First-principles data

Br4Cl2Cs2Mn in I4/mmm by r2SCAN+U+rVV10 -> conventional cell volume 565.2 Å³, number of formula units Z 2
Cd3MgS2Te2 in R3m by PET-OMAD-S (machine-learned potential) -> volume of the conventional unit cell (hexagonal axes) 691.8 Å³, number of formula units Z 3
Br3ClK2Sr in Pmc2_1 by r2SCAN -> unit cell volume (14 atoms) 498.0 Å³, volume per atom 35.57 Å³
Co5FeGa4 in P4/mmm by r2SCAN -> unit-cell volume 116.4 Å³, number of atoms in the cell 10
YCu2GeSi in I4mm by r2SCAN -> conventional cell volume 161.2 Å³, number of atoms in the cell 10, volume per atom 16.12 Å³
AlCoO3 in R3c by r2SCAN+U -> conventional cell volume (hexagonal axes) 255.3 Å³, number of atoms in the cell 30
NiSi5TaTi in P4/mmm by HSE12 -> cell volume V 107.8 Å³, number of formula units Z 1
CoMo2W2 in P1 by r2SCAN -> cell volume 75.27 Å³, number of formula units Z 1
alpha-ThSi2-type lanthanum disilicide by LDA -> cell volume (12 atoms) 250.0 Å³, volume per atom 20.83 Å³
AlIn4P5 in R3m by PET-OMat-S+D3(BJ) (machine-learned potential) -> unit cell volume (hexagonal axes) 732.5 Å³, number of formula units Z 3
cristobalite-type boron phosphate by PBEsol -> volume of the unit cell (Z = 2) 127.8 Å³
C14H13BrN2PdS in P-1 by r2SCAN+rVV10 -> volume of the conventional unit cell 676.5 Å³, number of formula units Z 2
SeTeZn2 in R3m by PBE -> cell volume (hexagonal axes) 318.4 Å³, number of formula units Z 3
cubic sodium tantalate in Pm-3m by B3LYP -> volume of the unit cell 62.39 Å³, number of formula units Z 1, volume per atom 12.48 Å³
Na2SSe2 in Cmc2_1 by LDA -> conventional cell volume (20 atoms) 443.2 Å³
Ca3LaPd2Zn4 in C2 by PET-OMAD-S (machine-learned potential) -> cell volume V 429.7 Å³, number of formula units Z 2